DFT results

formula & symmetry & method & bulk interlayer spacing [angstrom] & closest interlayer contact distance [angstrom] \\
\hline
C$_{16}$H$_{18}$Cu$_3$N$_2$O$_{18}$P$_4$ & P$\bar{1}$ & r2SCAN+rVV10 & 7.01 & 1.54 \\
YInSe$_3$ & R3m & r2SCAN+rVV10 & 9.64 & 3.75 \\